{"formula": "rhombohedral Sc3WRe5", "sg": "R-3m", "xc": "PBEsol", "volume of the conventional unit cell (hexagonal axes) [Å³]": 920.7, "number of formula units Z": 6}
{"formula": "tetragonal Ni2Si", "sg": "I4/mmm", "xc": "MACE-MPA-0 (machine-learned potential)", "remark": "doubtful", "cell volume [Å³]": 75.77, "number of atoms in the cell": 6}
{"formula": "MgSiN2", "sg": "R-3m", "xc": "SevenNet-0 (machine-learned potential)", "conventional cell volume (hexagonal axes, Z = 3) [Å³]": 103.5}
{"formula": "TlRh2SbO6", "sg": "P63/m", "xc": "r²SCAN+rVV10", "cell volume (Z = 2) [Å³]": 319.4, "volume per atom [Å³]": 15.97}
{"formula": "ThTiBr8", "sg": "P-43m", "xc": "r²SCAN+rVV10", "unit cell volume (Z = 1) [Å³]": 441.0}
{"formula": "monoclinic RbNa2B3O6", "sg": "C2/c", "xc": "r2SCAN", "unit-cell volume [Å³]": 624.5, "number of formula units Z": 4}
{"formula": "monoclinic Rb5KTe3", "sg": "C2/c", "xc": "r²SCAN+rVV10", "conventional cell volume (36 atoms) [Å³]": 1791}
{"formula": "cubic HfRu3", "sg": "Pm-3m", "xc": "PBE", "conventional cell volume (4 atoms) [Å³]": 61.54}
{"formula": "hexagonal Sn", "sg": "P6_3/mmc", "xc": "AM05", "cell volume V [Å³]": 282.2, "number of atoms in the cell": 8, "volume per atom [Å³]": 35.27}
{"formula": "trigonal MgGeBi2", "sg": "P3m1", "xc": "r²SCAN+rVV10", "volume of the conventional unit cell (80 atoms) [Å³]": 2308, "volume per atom [Å³]": 28.85}
{"formula": "monoclinic Sn6TeS2Se3", "sg": "Cm", "xc": "PBEsol", "unit cell volume (24 atoms) [Å³]": 670.5}
{"formula": "trigonal SnGe4Si", "sg": "P3m1", "xc": "PET-OMat-S+D3(BJ) (machine-learned potential)", "unit cell volume [Å³]": 146.4, "number of atoms in the cell": 6}
{"formula": "rhombohedral BiNi2TiO6", "sg": "R3", "xc": "r²SCAN+U+rVV10", "unit cell volume (hexagonal axes) [Å³]": 332.4, "number of atoms in the cell": 30}
{"formula": "MoTeSe", "sg": "R3m", "xc": "PBE+D3(BJ)", "unit cell volume (hexagonal axes) [Å³]": 195.8, "number of atoms in the cell": 9}
{"formula": "orthorhombic W3TaMo2Al2", "sg": "Pmm2", "xc": "PBEsol", "unit cell volume [Å³]": 123.0, "number of formula units Z": 1}
{"formula": "rhombohedral Rb2K2HgP2", "sg": "R-3m", "xc": "BLYP", "volume of the conventional unit cell (hexagonal axes, 21 atoms) [Å³]": 855.1}